Crystal  Symmetry  System  Theory  Remark  Formation energy with Fermi level in mid gap [eV]
Ga4Sb3As  P-43m  As on Ga's site, in the growth that favours it most  r2SCAN+rVV10 with HSE06 band edges  further charges may be stable  1.72
rhombohedral MgCdSe$_2$  No. 160  vacancy on the Mg sublattice ($\mathrm{V_{Mg}}$), at the chemical potential limit most favorable to the defect  r2SCAN+rVV10 with HSE06 band edges  -  1.78